TmNaO₂ in #166; r2SCAN meta-GGA; unit cell volume (hexagonal axes) 157.7 Å³; number of formula units Z 3; volume per atom 13.14 Å³
La4Co3Ge8 in Pmm2; r2SCAN meta-GGA; cell volume 307.3 Å³; number of atoms in the cell 15
Tc₄RbO₈ in #87; r2SCAN meta-GGA; unit cell volume (Z = 2) 325.0 Å³
C11b NbSi₂; DFT-LDA; conventional cell volume 85.49 Å³; number of formula units Z 2
Zr3Tc2Zn in P4/mmm; r2SCAN meta-GGA; volume of the conventional unit cell (Z = 1) 108.1 Å³; volume per atom 18.02 Å³
CdPd₂Zr in #225; DFT (PBEsol); unit cell volume 275.3 Å³; number of formula units Z 4; volume per atom 17.20 Å³
Nb₂NaRbO₆ in #6; r2SCAN meta-GGA (remark: doubtful: the cell's symmetry or starting geometry may have kept it from a lower structure); unit cell volume (10 atoms) 131.0 Å³
Hg₃CdTeSe₃ in #8; r2SCAN meta-GGA; volume of the conventional unit cell 493.0 Å³; number of atoms in the cell 16; volume per atom 30.81 Å³